Simulation summary

When MnO$_6$PbSr$_2$ [P2$_1$/c, monoclinic] is calculated with r2SCAN+U, the VBM offset between the two spin channels is 0.03 eV and the absolute difference between majority- and minority-spin CBM energies is 0.75 eV. When Ca$_2$CuF$_6$ [Cmce, orthorhombic] is calculated with r2SCAN+U, the VBM offset between the two spin channels is 0.19 eV and the absolute difference between majority- and minority-spin CBM energies is 2.70 eV. When F$_8$GeK$_2$Na [P$\bar{1}$, triclinic] is calculated with r2SCAN, the VBM offset between the two spin channels is 0.07 eV and the absolute difference between majority- and minority-spin CBM energies is 4.71 eV. We ran r2SCAN on CrMg$_2$N$_3$ [Cmc2$_1$, orthorhombic] and found that its VBM offset between the two spin channels is 1.29 eV and its absolute difference between majority- and minority-spin CBM energies is 0.90 eV. We ran r2SCAN+rVV10 on C12H12Ag2CoN8 [P-421c] and found that its VBM offset between the two spin channels is 0.09 eV and its absolute difference between majority- and minority-spin CBM energies is 1.26 eV. When Cl$_6$Li$_2$Pa [P4$_2$/mnm, tetragonal] is calculated with r2SCAN, the VBM offset between the two spin channels is 2.64 eV and the absolute difference between majority- and minority-spin CBM energies is 0.33 eV. We ran r2SCAN+rVV10 on Cl$_4$F$_2$IrRb$_2$ [C2/m, monoclinic] and found that its VBM offset between the two spin channels is 0.27 eV and its absolute difference between majority- and minority-spin CBM energies is 1.78 eV. When C10H10Cl10Cu3N2 [P-1] is calculated with r2SCAN+rVV10, the VBM offset between the two spin channels is 0.02 eV and the absolute difference between majority- and minority-spin CBM energies is 0.21 eV. We ran r2SCAN+U on B$_4$CuO$_{10}$Y$_2$ [P2$_1$/c, monoclinic] and found that its VBM offset between the two spin channels is 0.11 eV and its absolute difference between majority- and minority-spin CBM energies is 3.25 eV. When GaLiO$_4$V [C2/m, monoclinic] is calculated with r2SCAN+U, the VBM offset between the two spin channels is 1.51 eV and the absolute difference between majority- and minority-spin CBM energies is 0.63 eV. When O$_3$SrV [P2$_1$/m, monoclinic] is calculated with r2SCAN+U, the VBM offset between the two spin channels is 2.31 eV and the absolute difference between majority- and minority-spin CBM energies is 0.66 eV. We ran r2SCAN+rVV10 on C$_{22}$H$_{22}$CuN$_8$O$_4$ [P$\bar{1}$, triclinic] and found that its VBM offset between the two spin channels is 0.23 eV and its absolute difference between majority- and minority-spin CBM energies is 0.67 eV. We ran r2SCAN+U on CaO$_6$V$_2$Zn [P$\bar{1}$, triclinic] and found that its VBM offset between the two spin channels is 2.28 eV and its absolute difference between majority- and minority-spin CBM energies is 0.74 eV. We ran r2SCAN on Eu$_2$H$_6$Ru [Fm$\bar{3}$m, cubic] and found that its VBM offset between the two spin channels is 2.38 eV and its absolute difference between majority- and minority-spin CBM energies is 0.11 eV. We ran r2SCAN+rVV10 on C$_{10}$H$_8$Cl$_2$CuN$_2$ [C2/c, monoclinic] and found that its VBM offset between the two spin channels is 0.29 eV and its absolute difference between majority- and minority-spin CBM energies is 0.42 eV. We ran r2SCAN on Eu$_2$FK$_5$O$_{13}$Si$_4$ [P2$_1$/m, monoclinic] and found that its VBM offset between the two spin channels is 0.37 eV and its absolute difference between majority- and minority-spin CBM energies is 3.78 eV. When In2USnBr8 [P-1] is calculated with r2SCAN+U, the VBM offset between the two spin channels is 0.01 eV and the absolute difference between majority- and minority-spin CBM energies is 0.98 eV. When AmMoO5 [P21/c] is calculated with r2SCAN, the VBM offset between the two spin channels is 0.95 eV and the absolute difference between majority- and minority-spin CBM energies is 2.02 eV. When CoF$_6$Li$_2$Zn [R3, rhombohedral] is calculated with r2SCAN+U, the VBM offset between the two spin channels is 0.69 eV and the absolute difference between majority- and minority-spin CBM energies is 0.32 eV. We ran r2SCAN+rVV10 on CsPuTe$_2$ [R$\bar{3}$m, rhombohedral] and found that its VBM offset between the two spin channels is 1.08 eV and its absolute difference between majority- and minority-spin CBM energies is 1.05 eV. When Cu$_4$O$_9$P$_2$ [Pnma, orthorhombic] is calculated with r2SCAN+U, the VBM offset between the two spin channels is 0.08 eV and the absolute difference between majority- and minority-spin CBM energies is 0.26 eV. We ran r2SCAN on Eu$_2$H$_3$O$_9$P$_3$ [P$\bar{1}$, triclinic] and found that its VBM offset between the two spin channels is 0.21 eV and its absolute difference between majority- and minority-spin CBM energies is 3.86 eV. We ran r2SCAN on B$_5$Be$_2$GdO$_{11}$ [Pna2$_1$, orthorhombic] and found that its VBM offset between the two spin channels is 0.00 eV and its absolute difference between majority- and minority-spin CBM energies is 1.12 eV. We ran r2SCAN+U on orthorhombic Na2CeCl5 [Cmcm, no. 63] and found that its VBM offset between the two spin channels is 1.69 eV and its absolute difference between majority- and minority-spin CBM energies is 0.84 eV.